First-principles data

compound, space group, method, remark, top optical phonon [cm-1]
HgSbO₂I, P2₁/m, HSE06, doubtful: it relaxed to a cell whose proportions differ from the given one's by over 8%; without LO-TO splitting, 618
CdSnSbAs, Cc, r2SCAN+rVV10, without LO-TO splitting, 221